{"formula": "ScBAlN3", "sg": "P3m1", "xc": "DFT-PBE", "unit-cell volume [Å³]": 50.81, "number of formula units Z": 1}
{"formula": "orthorhombic Ni4ZnO5", "sg": "Immm", "xc": "SevenNet-0 (machine-learned potential)", "unit-cell volume (20 atoms) [Å³]": 191.7}
{"formula": "Y2FeAu", "sg": "P4/mmm", "xc": "PET-OMat-S (machine-learned potential)", "unit-cell volume (4 atoms) [Å³]": 83.70, "volume per atom [Å³]": 20.93}
{"formula": "trigonal AcScWO6", "sg": "P312", "xc": "DFT (r2SCAN)", "unit-cell volume [Å³]": 130.7, "number of atoms in the cell": 9}
{"formula": "hexagonal MgSiN2", "sg": "P-6m2", "xc": "DFT-PBEsol", "unit-cell volume [Å³]": 39.39, "number of formula units Z": 1}
{"formula": "Ba2CoAgN", "sg": "P4/mmm", "xc": "MS0", "unit-cell volume (5 atoms) [Å³]": 118.5}
{"formula": "orthorhombic MgPd2Ga", "sg": "Cmcm", "xc": "PET-OMat-S (machine-learned potential)", "unit-cell volume [Å³]": 247.3, "number of formula units Z": 4, "volume per atom [Å³]": 15.46}
{"formula": "orthorhombic Sc2RhSn6", "sg": "Cmmm", "xc": "DFT (r2SCAN)", "unit-cell volume (18 atoms) [Å³]": 412.6}